First-principles data

At the r2SCAN level, a ruthenium dopant on an aluminum site (RuAl) in amorphous Al₂₅Hf₁₂.₅O₆₂.₅ (site average, E_F = 0 at the VBM, chemical potentials from bulk hcp Ru and fcc Al) (remark: the same calculation in HSE06 failed its lab check; a learned potential made the glass) shows a defect formation energy (q = +3) of 4.58 eV, a defect formation energy (q = +2) of 4.33 eV, a defect formation energy (q = +1) of 5.14 eV, a defect formation energy (q = 0) of 6.96 eV and a defect formation energy (q = -1) of 9.72 eV.
At the r2SCAN level, a europium dopant on a strontium site (EuSr) in amorphous O₆₀Sr₂₀Ti₂₀ (mean over sites, Fermi level at the valence band's top, against distorted bcc Eu and fcc Sr) (remark: the same calculation in HSE06 failed its lab check; a learned potential made the glass) shows a defect formation energy (q = +1) of -1.87 eV, a defect formation energy (q = 0) of 0.00 eV and a defect formation energy (q = -1) of 3.42 eV.
At the RPA+ on r2SCAN's orbitals level, a neutral O vacancy in SiO2 (α-quartz, charge 0) (remark: this method missed its lab check) shows a ΔE_f referenced to half a gas-phase O₂ molecule of 5.64 eV.
At the r2SCAN level, a chlorine dopant on an oxygen site (ClO) in amorphous Hf₁₈.₁₈N₁₈.₁₈O₄₅.₄₅Si₁₈.₁₈ (site-averaged, E_F at the VBM, chemical potentials referenced to molecular Cl₂ and O₂) (remark: the same calculation in HSE06 failed its lab check in oxides; a learned potential made the glass) shows a defect formation energy (q = +1) of 1.62 eV, a defect formation energy (q = 0) of 4.36 eV and a defect formation energy (q = -1) of 6.43 eV.